DFT results

Crystal & Symmetry & System & Functional & Remark & Result & experimental value \\
\hline
amorphous Sm$_{0.7}$B$_{0.3}$O$_{1.5}$ on a GaN substrate & - & - & r2SCAN with hybrid band edges & a learned potential made the glass; 4f levels left out & valence-band offset (GaN minus Sm$_{0.7}$B$_{0.3}$O$_{1.5}$) 1.092 eV & - \\
Fe2Pt8In & C2/m & - & r²SCAN & - & formation enthalpy -0.3 eV/atom & - \\
cubic Mo$_{4}$ScZr & F$\bar{4}$3m, cubic & - & r²SCAN & - & electron-phonon resistivity at 300 K 20 μΩ·cm & - \\
monoclinic AlGa$_{3}$P$_{2}$Sb$_{2}$ & C2, monoclinic & - & DD-PBE0 & - & theoretical largest energy gap near the Fermi level 1.352 eV; theoretical energy separation between the highest filled and lowest empty states 1.352 eV & - \\
tetragonal LaPb$_{2}$ & I4$_{1}$/amd, tetragonal & - & HSE & - & formation enthalpy -0.5 eV/atom & LaPb2 (phase not stated): formation enthalpy -180.8 kJ/mol (direct isoperibol calorimetry) \\
rhombohedral BeK$_{4}$P$_{2}$ & R$\bar{3}$m, rhombohedral & interstitial H atom, in the growth environment that most promotes this defect & r2SCAN+rVV10 with HSE06 band edges & further charges may be stable & formation energy E$_{f}$ of the defect with charge +1 for a Fermi level at the top of the valence band 0.09 eV; formation energy E$_{f}$ of the defect with charge -1 for a Fermi level at the top of the valence band 2.24 eV & - \\
orthorhombic Mg$_{2}$MnSe$_{3}$ & Imm2, orthorhombic & 120° spiral magnetic order & GGA-PBEsol & - & magnetic moment 0.0 μ_B/atom & - \\
amorphous Ta0.8Al0.2O2.3 on GaN & - & - & dielectric-dependent PBE0 & a learned potential made the glass & theoretical gate dielectric bandgap 5.67 eV & - \\